Paired Ta-on-Zn and Zn-on-Ta antisites in Ta2Ru3Zn (P4/mmm) (charge: 0) was studied in r²SCAN, where its formation energy of a close antisite pair equals -0.04 eV.

Paired In-on-Se and Se-on-In antisites in gamma-InSe (charge: 0) was studied in r2SCAN+rVV10 (remark: ends as another defect, in which an exchanged atom lies far from the site that it was given), where its formation energy of a close antisite pair equals 4.59 eV.

Within r²SCAN, paired Mn-on-Si and Si-on-Mn antisites in YbMn2Si2 (I4/mmm) (charge: 0) is found to have a formation energy of a close antisite pair of 2.44 eV.

Ba and La on each other's sites in BaLaGaO4 (P212121) (charge: 0) was studied in r²SCAN, where its formation energy of a close antisite pair equals 1.02 eV.